Calculated properties

| Crystal | Symmetry | Theory | Total magnetic moment [μB per formula unit] |
|---|---|---|---|
| NiTi2N3 | P-3m1 | r2SCAN+rVV10 | 0.00 |
| SrPdBi | Pnma, orthorhombic | r2SCAN+rVV10 | 0.00 |